Ag3AuLa [P21/m] by r2SCAN => E_hull 16 meV atom⁻¹, atomisation energy per atom 3.56 eV per atom, DOS(EF) 0.55 per eV per atom, band-structure Sommerfeld coefficient γ_band 6.45 mJ/(mol K²), mass density 10.17 g/cm^3, energy of formation including the spin-orbit interaction -0.372 eV per atom
Ba6SeS3Cl2 [C2/m] by r2SCAN+rVV10 => E_hull 0.0 meV atom⁻¹, atomisation energy per atom 4.72 eV per atom, DOS(EF) 0.33 per eV per atom, band-structure Sommerfeld coefficient γ_band 9.2 mJ/(mol K²), mass density 4.55 g/cm^3
In12La4Pd [Im-3m] by r2SCAN => E_hull 0.0 meV atom⁻¹, atomisation energy per atom 3.50 eV per atom, DOS(EF) 0.25 per eV per atom, band-structure Sommerfeld coefficient γ_band 9.9 mJ/(mol K²), mass density 7.67 g/cm^3
CaGaNY2 [P4/mmm] by r2SCAN => E_hull 42 meV atom⁻¹, atomisation energy per atom 4.64 eV per atom, DOS(EF) 0.08 per eV per atom, band-structure Sommerfeld coefficient γ_band 0.90 mJ/(mol K²), mass density 4.65 g/cm^3
GaMgSc [P63/mmc] by r2SCAN => E_hull 0.0 meV atom⁻¹, atomisation energy per atom 3.34 eV per atom, DOS(EF) 0.17 per eV per atom, band-structure Sommerfeld coefficient γ_band 1.20 mJ/(mol K²), mass density 4.01 g/cm^3
MoNi2Rh [Pnma] by r2SCAN => E_hull 0.0 meV atom⁻¹, atomisation energy per atom 5.23 eV per atom, DOS(EF) 0.68 per eV per atom, band-structure Sommerfeld coefficient γ_band 6.36 mJ/(mol K²), mass density 10.56 g/cm^3
CaLa3Ni [C2/m] by r2SCAN => E_hull 48 meV atom⁻¹, atomisation energy per atom 3.79 eV per atom, DOS(EF) 0.86 per eV per atom, band-structure Sommerfeld coefficient γ_band 10.15 mJ/(mol K²), mass density 5.00 g/cm^3
B2 TaW by r2SCAN => E_hull 9 meV atom⁻¹, atomisation energy per atom 8.06 eV per atom, DOS(EF) 0.78 per eV per atom, band-structure Sommerfeld coefficient γ_band 3.68 mJ/(mol K²), mass density 18.03 g/cm^3, energy of formation including the spin-orbit interaction -0.096 eV per atom
AsHf2Sb [P63/mmc] by r2SCAN => E_hull 0.0 meV atom⁻¹, atomisation energy per atom 5.46 eV per atom, DOS(EF) 0.23 per eV per atom, band-structure Sommerfeld coefficient γ_band 2.20 mJ/(mol K²), mass density 10.62 g/cm^3, energy of formation including the spin-orbit interaction -0.923 eV per atom
RhSnTi2 [P4/mmm] by r2SCAN => E_hull 81 meV atom⁻¹, atomisation energy per atom 5.06 eV per atom, DOS(EF) 0.59 per eV per atom, band-structure Sommerfeld coefficient γ_band 5.52 mJ/(mol K²), mass density 7.87 g/cm^3, energy of formation including the spin-orbit interaction -0.543 eV per atom
Pd2SiSm [Pnma] by r2SCAN => E_hull 0.0 meV atom⁻¹, DOS(EF) 0.39 per eV per atom, band-structure Sommerfeld coefficient γ_band 3.68 mJ/(mol K²), mass density 8.99 g/cm^3
MnPd7Sb2Te2 [I4/mmm] by r2SCAN => E_hull 93 meV atom⁻¹, atomisation energy per atom 3.83 eV per atom, DOS(EF) 0.38 per eV per atom, band-structure Sommerfeld coefficient γ_band 10.7 mJ/(mol K²), mass density 8.93 g/cm^3, energy of formation including the spin-orbit interaction -0.366 eV per atom
Co2YZn4 [I4/mmm] by r2SCAN => E_hull 56 meV atom⁻¹, atomisation energy per atom 2.99 eV per atom, DOS(EF) 0.40 per eV per atom, band-structure Sommerfeld coefficient γ_band 6.58 mJ/(mol K²), mass density 7.57 g/cm^3
Fe2HoSi2 [I4/mmm] by r2SCAN => E_hull 0.0 meV atom⁻¹, DOS(EF) 0.28 per eV per atom, band-structure Sommerfeld coefficient γ_band 3.25 mJ/(mol K²), mass density 7.18 g/cm^3, net magnetic moment excluding 4f moments 5 μB per formula unit
Mn5ScTa4 [P4/mmm] by r2SCAN => E_hull 75 meV atom⁻¹, atomisation energy per atom 5.25 eV per atom, DOS(EF) 0.55 per eV per atom, band-structure Sommerfeld coefficient γ_band 13.0 mJ/(mol K²), mass density 11.32 g/cm^3, energy of formation including the spin-orbit interaction -0.061 eV per atom
NdTe [Fm-3m] by r2SCAN+rVV10 (remark: 4f levels left out) => E_hull 0.0 meV atom⁻¹, DOS(EF) 0.55 per eV per atom, band-structure Sommerfeld coefficient γ_band 2.58 mJ/(mol K²), mass density 7.13 g/cm^3, energy of formation including the spin-orbit interaction -1.673 eV per atom; vs lab value: density 7.4 g/cm³ (cubic, theoretical density), formation enthalpy -72 kcal/mol, or -1.56 eV/atom (298 K)